Simulation summary

Bi1 Sb1 Te3 (R3m), free-standing 2D crystal, layer count 1 by PET-OMAD-S+D3(BJ) (machine-learned potential) → energy of cleavage 0.75 J/m2
Cu1 Ir3 (P6̄m2) by DFT-PBEsol → density of states N(E) averaged over approximately EF ± 0.2 eV 1.086 states/eV per atom, average band velocity magnitude at EF 4.014 10⁵ m/s, Voigt–Reuss–Hill shear modulus 136.2 GPa, Young's modulus E in the Hill approximation 357.1 GPa, second-order elastic constant C11 575.6 GPa, second-order elastic constant C12 210.6 GPa
rock-salt HfC, external pressure of 4 GPa by DFT-PBEsol → bulk modulus B0 271 GPa; vs measured: HfC (B1 NaCl, Fm-3m) at ambient pressure: bulk modulus 242 GPa (298 K)
Ge1 S6 Ta1 V1, free-standing 2D crystal, in-plane uniaxial ε = +6%, ⊥ shortest lattice translation by DFT-PBE → theoretical electronic band gap 0.19 eV
O1 Se1 Zr1 (P2₁3) by hybrid DFT (HSE06) → theoretical minimum direct band gap 3.62 eV
PrBS3 (C2/c) by DFT (r2SCAN) → enthalpy of formation -1.39 eV atom⁻¹
Cu1 La1 O1 P1 (P4/nmm) by r2SCAN, from the Fermi surface → average plasma frequency 3.41 eV
Ba1 K2 Mo2 O8 (R3̄m) by r2SCAN+rVV10 → density ρ 4.11 g/cm3, E_hull (compound itself excluded from the hull) -7 meV per atom, cohesion energy 5.52 eV atom⁻¹
ullmannite-type PdSbS (P213) by DFT (r2SCAN) → theoretical electronic band gap 0.00 eV
Al1 O5 Ru1 Sr1 (C2/c) by DFT (r2SCAN) → V/N 12.6 Å3/atom
half-Heusler ScPdSb, external pressure of 6 GPa by DFT-PBEsol → lowest zone-center optical phonon frequency (negative if imaginary) 190.0 1/cm, directionally averaged lattice thermal conductivity κL at 300 K 20.04 W/(m·K), direction-averaged lattice contribution to the thermal conductivity at 300 K with every element isotopically pure 20.56 W/(m·K)
La2 O9 Ti3 (P3̄c1) by DFT (r2SCAN) → net magnetic moment μ 0.00 μ_B/atom
ordered W₀.₅Mo₀.₅SSe (Pm), under biaxial strain of +2% in the (001) plane, other dimensions fixed by rev-vdW-DF2 (remark: doubtful: it includes the strain energy of another functional's geometry) → energy relative to the unstrained structure -0.824 meV per atom
Br7 Mn1 W1 Zn1 (C222₁) by r2SCAN+U+rVV10 → V/N 29.0 Å3/atom
CaTe3 (Im-3m), wavelength: 633, thickness: 10 by PBEsol, from the optical spectrum → plasma frequency of the Drude term 7.33 eV
Rh1 Sb1 Th1 (P6₃mc) by DFT (r2SCAN) → density ρ 10.64 g/cm3, E_hull (compound itself excluded from the hull) 85 meV per atom, cohesion energy 5.73 eV atom⁻¹, density of states at the Fermi energy 0.18 per eV per atom
Nb1 S1 Se1 (P3m1), free-standing 2D crystal, layer count 1 by PBE+D3(BJ) → energy of cleavage 0.64 J/m2
Ca3 Cu2 Y5 Zn2 (P4/mmm) by DFT (r2SCAN) (remark: the magnetic order is undecided) → net magnetic moment μ 0.00 μ_B/atom
Sc5 Sn3 (P6₃/mcm) by DFT (r2SCAN) → net transport spin polarization along the majority-spin direction 0.0 %, lowest plasma frequency ωp along any direction 1.64 eV, plasma frequency maximized over polarization directions 1.66 eV, resistivity scaling figure of merit ρ0 × λ 37.0 10⁻¹⁶ Ω m², ρ × λ (best axis) 32.6 10⁻¹⁶ Ω m², product of bulk resistivity and mean free path along the least favourable axis 39.7 10⁻¹⁶ Ω m²
B1 O2 Tl1 (Cmc2₁) by hybrid DFT (HSE06) → theoretical electronic band gap 3.82 eV
Au1 Cl1 (P4₂/ncm) by r2SCAN+D4 → net magnetic moment μ 0.00 μ_B/atom
K2BiIO6 (Fm-3m) by DFT-PBE → enthalpy of formation -1.02 eV atom⁻¹
SiC: 4H-SiC with 1 B and 1 N added, and 1 C removed, structure 37669b by PBEsol → energy difference ΔE with respect to the starting configuration -2.26 eV
Cr1 O6 Sb1 Sn1 (P4₂nm) by r2SCAN+U → largest local moment 2.45 μB, magnetization 0.00 T, energy change from FM to the most stable non-FM ordering -1 meV per magnetic atom